DFT results

[r²SCAN] orthorhombic BiAg6Au2 in Immm, +2.25% shear strain between [100] and [001]: energy difference ΔE with respect to the unstrained lattice = 1.095 meV atom⁻¹, shear component of the stress tensor = 0.812 GPa
[SevenNet-l3i5 (machine-learned potential)] AuRhO2 in R-3m, +3.6% shear strain between [1-100] and [0001]: energy difference ΔE with respect to the unstrained lattice = 1.682 meV atom⁻¹, shear component of the stress tensor = 1.135 GPa
[r2SCAN+rVV10] orthorhombic TeO2 in Fdd2, +3% biaxial strain in the (001) plane, other dimensions held: energy difference ΔE with respect to the unstrained lattice = 10.93 meV atom⁻¹, mean in-plane stress σ_∥ (positive = tensile) = 3.908 GPa
[PET-OMat-S (machine-learned potential)] tetragonal ordered CeSeBr0.5Cl0.5 in P-4m2, -2% uniaxial strain along [001]: energy difference ΔE with respect to the unstrained lattice = 2.999 meV atom⁻¹, uniaxial stress (tension positive) = -1.830 GPa
[rVV10] tetradymite-type Bi2Te2Se in R-3m, +1.5% uniaxial strain along [1-100]: energy difference ΔE with respect to the unstrained lattice = 1.180 meV atom⁻¹, uniaxial stress (tension positive) = 0.738 GPa
[PET-OMat-S (machine-learned potential)] TiSi3C4 in Amm2, -2% biaxial strain in the (001) plane: energy difference ΔE with respect to the unstrained lattice = 9.333 meV atom⁻¹, mean in-plane stress σ_∥ (positive = tensile) = -6.797 GPa
[vdW-DF2] trigonal LuY2LaO6 in P3m1, -1.5% biaxial strain in the (0001) plane (remark: doubtful: the cell isn't fully relaxed): energy difference ΔE with respect to the unstrained lattice = 5.453 meV atom⁻¹, mean in-plane stress σ_∥ (positive = tensile) = -3.840 GPa
[PET-OMAD-S (machine-learned potential)] L12 TiPt3 in Pm-3m, -3% uniaxial strain along [110]: energy difference ΔE with respect to the unstrained lattice = 15.06 meV atom⁻¹, uniaxial stress (tension positive) = -11.57 GPa